First-principles data

At the DFT-HSE06 level, IrNiAg3Pt2 in Cm shows a calculated band gap of 0.00 eV.
At the r²SCAN with HSE06 band edges level, Li on the Sr site in double perovskite MoCaSr2O6 (in the growth that favours it most) shows a formation energy with Fermi level in mid gap of 1.49 eV.
According to r²SCAN+rVV10, Cu2As2Se5 in C2/m has an electrons per atom (filled shells, Cu 3d) of 9.6, a band centre from the Fermi level (filled shells, Cu 3d) of -2.72 eV, an electrons per atom (filled shells, As 4s) of 1.8, a band centre from the Fermi level (filled shells, As 4s) of -11.05 eV, an electrons per atom (filled shells, As 4p) of 2.9 and an electrons per atom (filled shells, Se 4p) of 4.4.
At the r²SCAN shifted to the HSE06 gap level, rhombohedral barium bismuthate in R-3 shows a calculated onset above band gap of 1.06 eV, an onset of direct absorption at 10 per μm of 1.83 eV, a direct absorption at 589 nm of 58 per μm and an efficiency of an ideal solar cell 0.5 μm thick by direct absorption of 7.9 %.